First-principles data

* InSiTe3 (P-31m): r²SCAN+D3(BJ) cell volume V 313.2 Å³, number of formula units Z 2
* orthorhombic Rb2PdCl3I (Amm2): r²SCAN+rVV10 cell volume V (14 atoms) 468.7 Å³
* Ti2AlC MAX phase: GGA-PBEsol cell volume V 109.0 Å³, number of atoms in the cell 8
* tetragonal CdVO3 (P4mm): MACE-MPA-0 (machine-learned potential) cell volume V (Z = 1) 66.08 Å³
* Li2AgAsSe4 (I-4): r²SCAN cell volume V (16 atoms) 397.4 Å³, volume per atom 24.84 Å³
* tetragonal GeGa2Te4 (I-4m2): CHGNet 0.3.0 (machine-learned potential) cell volume V 391.0 Å³, number of formula units Z 2, volume per atom 27.93 Å³
* monoclinic Al4Se3O2 (C2/m): PET-MAD-S 1.6 (machine-learned potential) cell volume V 293.6 Å³, number of formula units Z 2
* alpha-Li2O: r²SCAN0 cell volume V (12 atoms) 93.36 Å³
* monoclinic Rb2Cu2GeCl6 (C2/m): r²SCAN+rVV10 cell volume V 578.8 Å³, number of formula units Z 2
* orthorhombic CoAgSn2 (Pmn2_1): GGA-PBE cell volume V (8 atoms) 160.5 Å³
* monoclinic Cs2KRbS6 (Cm): PBEsol+D3 cell volume V 571.2 Å³, number of formula units Z 2, volume per atom 28.56 Å³
* Tl2ZnSe2 (P-4m2): HSE06+D3 cell volume V (5 atoms) 129.0 Å³